Simulation summary

We ran PET-OMat-S (machine-learned potential) on N3NbSr3 (Cmcm) and found that its lowest zone-centre optic mode frequency (negative when imaginary) is 29.11 cm^-1.